DFT results

crystal	space group	system	functional	specific surface energy [J/m^2]
(100)-oriented monoclinic CdSbP surface	C2	6.6 Å thick film	HSE06	0.60